We ran r²SCAN on NbIr7 (space group Fm-3m) and found that its shear modulus of elasticity is 225 GPa, its elastic modulus (E) is 557 GPa, its Poisson's ratio (μ) is 0.24, its density is 20.6 g cm⁻³, its bulk modulus under hydrostatic loading is 354 GPa and its AU is 0.26.

When TiNb2C (space group C2/m) is calculated with r²SCAN, the shear modulus of elasticity is 63 GPa and the elastic modulus (E) is 169 GPa.

When SrCu8Zn4 (space group I4/mmm) is calculated with r²SCAN, the shear modulus of elasticity is 33.0 GPa, the elastic modulus (E) is 88.5 GPa, the Poisson's ratio (μ) is 0.34, the density is 7.72 g cm⁻³, the bulk modulus under hydrostatic loading is 91.7 GPa and the AU is 1.1.

When Fe2NiGaN (space group P4/mmm) is calculated with r²SCAN, the shear modulus of elasticity is 92.8 GPa, the elastic modulus (E) is 237 GPa, the Poisson's ratio (μ) is 0.28, the density is 7.75 g cm⁻³, the bulk modulus under hydrostatic loading is 178 GPa and the AU is 0.33.